Simulation summary

intermetallic Ru2AgNi (P4mm) by DFT-r2SCAN -> bulk resistivity at room temperature 16.4 μΩ-cm
thulium ruthenium germanide TmRuGe (Pnma) by DFT-r2SCAN -> bulk resistivity at room temperature 68.0 μΩ-cm
LiPt2Cu2 (R-3m) by DFT-r2SCAN -> bulk resistivity at room temperature 4.4 μΩ-cm
As2 Ba2 N1 Ru2 (C2/m) by DFT-r2SCAN -> bulk resistivity at room temperature 83.0 μΩ-cm
titanium tantalum boride TiTaB2 (Amm2) by PBEsol + spin-orbit coupling -> bulk resistivity at room temperature 12.0 μΩ-cm
C2 P2 Ti3 V1 (P3m1) by DFT-PBEsol -> bulk resistivity at room temperature 53.7 μΩ-cm
zirconium titanium silicide ZrTiSi (I4/mmm) by DFT-PBEsol -> bulk resistivity at room temperature 30.9 μΩ-cm
intermetallic YRu2Ga3 (P6/mmm) by DFT-r2SCAN -> bulk resistivity at room temperature 73.4 μΩ-cm
C15 LaRh2 (Fd-3m) by DFT-r2SCAN -> bulk resistivity at room temperature 28.0 μΩ-cm
TaNbSi3C5 (P3m1), at 6 GPa by DFT-r2SCAN -> bulk resistivity at room temperature 170.4 μΩ-cm
SrAgLiSi2 (I-4m2) by DFT-r2SCAN -> bulk resistivity at room temperature 16.5 μΩ-cm
molybdenum nitride MoN (P6_3/mmc) by DFT-r2SCAN -> bulk resistivity at room temperature 19.0 μΩ-cm